First-principles data

We ran DFT (r2SCAN) on Y6Zn5Sn [#71] and found that its intraband plasma frequency is 2.89 eV, its Fermi velocity vF (rms) is 3.01 ×10⁵ m/s, its ρλ is 19.8 ×10⁻¹⁶ Ω m², its smallest intraband plasma frequency is 2.55 eV, its largest principal plasma frequency is 3.18 eV and its ρ0λ along the best axis is 16.3 ×10⁻¹⁶ Ω m². When Bi3PoCl7 [#156] is calculated with r²SCAN+rVV10, the mh* (ab plane) is 3.8 m₀ and the hole effective mass along the c axis is 3.3 m₀. When Tb vacancy in BaTb2S4 [Pnma] (site 4c at 0.07 0.25 0.39) is calculated with r²SCAN+rVV10 with HSE06 band edges (remark: further charges may be stable), the unpaired electron count excluding 4f shells at charge +3 is 0.00, the unpaired electron count excluding 4f shells at charge +1 is 0.00, the unpaired electron count excluding 4f shells at charge -1 is 0.00, the unpaired electron count excluding 4f shells at charge -2 is 1 and the unpaired electron count excluding 4f shells at charge -3 is 0.00. When Rb5PuO6 [C2/m] is calculated with r²SCAN shifted to the HSE06 gap, the refractive index in the long-wavelength limit is 1.86, the ε_inf is 3.47, the n(589 nm) is 1.93, the double refraction at long wavelengths is 0.019, the birefringence (λ = 589 nm) is 0.023 and the V-number is 14. We ran SevenNet-0 (machine-learned potential) on HfPt2 [#139] and found that its V/N is 17.2 Å3/atom. We ran MACE-MPA-0+D3(BJ) (machine-learned potential) on YInSe3 [#156] and found that its ΔEf is -1.19 eV/atom. When Rb2Pt(IO3)6 [#148] (absolute temperature 300 K) is calculated with DFT (r2SCAN), the lattice contribution to the thermal conductivity parallel to a is 1.4 W m-1 K-1, the κL along b is 1.4 W m-1 K-1 and the lattice thermal conductivity along the c axis is 1.3 W m-1 K-1. We ran DFT (r2SCAN) on HfZrN2 [#123] and found that its bulk modulus is 274 GPa. We ran r²SCAN+rVV10 on HgMnTe2 [R3m] and found that its electronic density of states N(EF) with SO coupling is 0.39 per eV per atom. We ran HSE03 on Fe3GeAl2 [#123] (remark: doubtful: the cell isn't fully relaxed) and found that its V/N is 13.0 Å3/atom. When Cs2SCl6 [#225] is calculated with hybrid DFT (HSE06), the calculated band-gap energy is 2.93 eV. We ran r²SCAN+rVV10 with HSE06 band edges on Ba vacancy in BaS2 [C2/c] (remark: further charges may be stable) and found that its no. of unpaired e⁻ (charge +2) is 0.00, its no. of unpaired e⁻ (charge 0) is 2, its no. of unpaired e⁻ (charge -1) is 1 and its no. of unpaired e⁻ (charge -2) is 0.00. We ran DFT (r2SCAN) on CsNpOsO6 [#74] and found that its hole effective mass along a is 0.32 m₀, its hole effective mass along the c axis is 3.1 m₀ and its b-axis hole effective mass is 5.5 m₀. We ran DFT (r2SCAN) on LiEuP4O12 [#15] and found that its mean Bader basin volume V_Bader of Li is 3.1 Å3, its mean Bader basin volume V_Bader of Eu is 14.9 Å3, its mean Bader basin volume V_Bader of P is 2.8 Å3 and its mean Bader basin volume V_Bader of O is 16.1 Å3. We ran hybrid DFT (HSE06) on N 1s core-level photoemission in InAl2N3 [#36] and found that its core-level-to-VBM binding energy difference is 393.78 eV. When TbErNCl3 [#12] is calculated with r²SCAN+rVV10 (remark: 4f levels left out), the calculated minimum direct band gap is 3.05 eV. We ran DFT (r2SCAN) on Co3Cu2Al8 [#65] and found that its N(E) within ~0.4 eV of EF is 0.352 states/eV per atom. When BaSrBiTaO6 [Cm] is calculated with r²SCAN+rVV10, the V/N is 15.1 Å3/atom. When LiRuF6 [R-3] is calculated with DFT (r2SCAN), the bandgap pressure coefficient αP is -26.5 meV/GPa, the calculated volume deformation potential of the band gap aV is 0.45 eV, the calculated dE_g^dir/d ln V is 0.34 eV, the fractional change in magnetic moment per fractional change in volume is 0.02 and the bulk modulus −V(∂P/∂V) is 17.0 GPa. We ran PBEsol+DMFT at 600 K with a fixed double counting, paramagnetic on W2Mo2Fe3 [P6/mmm] and found that its DMFT spectral gap in the paramagnetic state is 0.0 eV, its DMFT quasiparticle mass enhancement m*/mb is 1.90, its DMFT-calculated electronic heat capacity coefficient per f.u. is 55.5 mJ/(mol K²), its largest equal-time local moment ⟨m_z²⟩^(1/2) from dynamical mean-field theory (DMFT) is 1.95 μ_B and its largest long-time local moment (z component, paramagnetic DMFT) is 0.73 μ_B. We ran r²SCAN + spin-orbit coupling on free carriers (electrons) in Ge5Te4S [#44] (remark: The undoped crystal's own electrons and holes change the coefficient by 10 μV/K or more up to 10¹⁹ per cm³ at 600 K and up to 10²⁰ at 900 K, and the second set's often at heavier doping and lower temperature too. Those values, of which some even have their sign reversed, hang on the gap, and on giving electrons and holes the same relaxation time. r2SCAN usually makes a gap too narrow. HSE06 gives these bands a gap of 0.47 eV) and found that its S at carrier concentration 1e+18 cm⁻³ and T = 300 K is -469 μV/K, its S at carrier concentration 1e+19 cm⁻³ and T = 300 K is -283 μV/K, its S at carrier concentration 1e+20 cm⁻³ and T = 300 K is -123 μV/K and its S at carrier concentration 1e+21 cm⁻³ and T = 300 K is -56 μV/K. We ran r²SCAN+rVV10 on the (10-11) facet of SnGe3(SeO3)8 [#148] and found that its surface energy is 0.98 J/m². We ran DFT (r2SCAN) on SrTi(PO4)2 [#15] and found that its C11 is 95.5 GPa, its C12 is 51.3 GPa, its C13 is 27.5 GPa, its C22 is 212 GPa, its C23 is 68.6 GPa and its C33 is 136 GPa. We ran DFT (r2SCAN) on Ca2Pt2In [#71] and found that its wavelength of the reflectance dip is 450 nm and its reflectivity at the bottom of the spectral dip is 36 %. We ran DFT (r2SCAN) on DyTiO3Cl [C2/m] and found that its V/N is 14.8 Å3/atom. When CoSi2(111)/monoclinic HfO2(10-1) is calculated with r²SCAN+rVV10, the d_min (film–substrate) is 1.69 angstrom and the dipole-induced potential shift at the interface is 1.52 eV. We ran hybrid DFT (HSE06) on Cd2TeSe [#156] and found that its calculated band-gap energy is 1.07 eV. We ran DFT (r2SCAN) on MgP3O9 [Cc] and found that its P 3p electron count per atom (filled states) is 1.1, its VBM-referenced center of mass of the occupied P 3p partial DOS is -5.62 eV, its O 2p electron count per atom (filled states) is 5.0 and its VBM-referenced center of mass of the occupied O 2p partial DOS is -2.82 eV. We ran r²SCAN+rVV10 on In2AlSb3 [#36] and found that its bulk modulus is 50 GPa. When LiIrBi2O6 [#146] (biaxially strained by -3.6% in the (11-20) plane, cell otherwise fixed) is calculated with DFT (PBEsol), the min. optical phonon freq. at Γ (imag. as negative) is 97.40 cm-1. We ran SevenNet-0 (machine-learned potential) on Ti2Ru2Co2ZnAl [#115] and found that its stiffness matrix element C44 is 66.80 GPa, its ν_VRH is 0.375, its polycrystalline P-wave velocity is 5.905 km/s, its transverse sound velocity vt of the polycrystalline aggregate is 2.641 km/s and its elastic Debye temperature θD is 373.8 K. We ran hybrid DFT (HSE06) on C6H6NO6PZn [#11] and found that its ε_inf is 2.71, its n is 1.65, its birefringence Δn is 0.278, its optical reflectivity at photon energies below Eg is 0.060 and its clamped-ion polarisability is 18.3 Å³ per formula unit.